DFT results

- AlCuBe2Te4 (I-42m, #121): GGA-PBEsol cell volume 390.5 Å³, number of atoms in the cell 16
- CdHgAgSiS4 (I-4, #82): GGA-PBEsol cell volume V 370.4 Å³, number of atoms in the cell 16
- SnLa3N2 (I4/mmm, #139): GGA-PBEsol cell volume (12 atoms) 285.3 Å³, volume per atom 23.78 Å³
- GaV2O6 (C2/m, #12): SevenNet-l3i5 (machine-learned potential) unit cell volume (18 atoms) 198.0 Å³